DFT results

vdW-DF-cx predicts that Rh2Cr (space group C2/m) (remark: doubtful: it includes the strain energy of another functional's geometry) has a formation enthalpy of 0.0 eV per atom.
r²SCAN+SOC gives SnZnCuIr (space group I-4m2) a formation enthalpy of -0.1 eV per atom.
r²SCAN+rVV10 predicts that Zn2Cr5P6O24 (space group P-1) has a rigidity modulus of 69 GPa and an elastic modulus of 179 GPa.
DFT (r2SCAN) predicts that AlAuPd2 (space group P4/mmm) has a formation enthalpy of -0.6 eV per atom.
DFT (PBEsol) gives Li2GeBr4 (space group I4/mmm) (remark: without LO-TO splitting) a highest Γ-point phonon frequency of 370 1/cm.
r²SCAN+rVV10 predicts that SiS (space group Cmc2_1) has a K/μ of 1.39, a longitudinal sound velocity vL of 5.20 km/s, a transverse sound velocity of 3.15 km/s, an average sound speed v_avg of 3.48 km/s, a characteristic Debye temperature Θ of 369 K and a κ_min of 0.81 W m-1 K-1.
hybrid DFT (HSE06) gives Na3Sc2MoO6 (space group C2/m) a theoretical minimum vertical gap between the valence and conduction bands of 3.09 eV.
DFT (r2SCAN) gives a disordered solid solution of TixV1−xO2 (x = 0.938) (space group Pbca) a formation enthalpy of -3.3 eV per atom.
DFT (r2SCAN) gives Ir4NiLa2P3 (space group P-4m2) a formation enthalpy of -1.0 eV per atom.
DFT (r2SCAN) gives Ca2Cu4Sn3Ge (space group P-4m2) an average volume per atom of 20 Å3/atom.
hybrid DFT (HSE06) predicts that LiRh2Ti (space group P4/mmm) has a formation enthalpy of -0.8 eV per atom.
hybrid DFT (HSE06) gives Tl3InO6 (space group R-3) a theoretical minimum vertical gap between the valence and conduction bands of 0.81 eV, a theoretical electronic band gap Eg with SOC included of 0.78 eV and a theoretical lowest direct bandgap including spin-orbit interaction of 0.80 eV.
DFT (r2SCAN) predicts that AgCu3 (space group C2/m) has an ε″ (interband, 0.5 eV) of 20, an ε″ (interband, 0.75 eV) of 5.0, an ε″ (interband, 1 eV) of 1.9, an ε″ (interband, 1.25 eV) of 0.88, an ε″ (interband, 1.5 eV) of 0.51 and an ε″ (interband, 2 eV) of 5.8.
DFT (r2SCAN) predicts that PrB3O6 (space group C2/c) has an O a-axis RMS displacement at 298 K of 0.090 Å, an rms displacement of O along the b axis at 298 K of 0.083 Å and an rms thermal displacement of O atoms parallel to c at 298 K of 0.100 Å.
DFT (r2SCAN) gives ZnCaSr2Ba (space group P4/mmm) (remark: metallic, and in good metals electrons carry most of the heat) an electron thermal conductivity ke at 300 K (WF law) of 8.8 W m-1 K-1, a K/μ of 1.58, a longitudinal sound velocity vL of 3.20 km/s, a transverse sound velocity of 1.88 km/s, an average sound speed v_avg of 2.08 km/s, a characteristic Debye temperature Θ of 170 K and a κ_min of 0.29 W m-1 K-1.
DFT (r2SCAN) predicts that ZnCuSe2 (space group Pmn2_1) has an ωp of 3.15 eV, an RMS Fermi velocity of 3.50 ×10⁵ m/s, a ρλ of 19.4 ×10⁻¹⁶ Ω m², a lowest plasma frequency ωp of 2.73 eV, a largest principal plasma frequency of 3.73 eV and a product of resistivity and electron mean free path along the most favourable axis of 14.3 ×10⁻¹⁶ Ω m².